Simulation summary

Within PET-OMAD-S (machine-learned potential), TiAl2Ru3 (#123) is found to have a volume of 13.5 Å³ per atom.

Within r²SCAN, Li2WSe4 (I-42m) is found to have an energy of formation of -0.80 eV per atom.

Within r²SCAN, NiAs-type VP (P63/mmc) is found to have a resistivity times mean free path, ρλ (along c) of 12.66 10⁻¹⁶ Ω m².

AgInO2 (#194) (in the AgGaO2 lattice) was studied in r²SCAN0, where its calculated band gap equals 2.98 eV. Experimentally, unstrained AgInO2 (α, delafossite, R-3m) has a band gap of 1.9 eV.